Simulation summary

1. Cu3PSe4 (space group I-42m, tetragonal), (110) face, terminated by CuPSe2 over Se and, on the other side, terminated by Se over 2 Cu: r²SCAN mean surface energy γ 0.34 J m⁻², average of the principal surface stresses (mean of both faces, tension positive) 1.2 N/m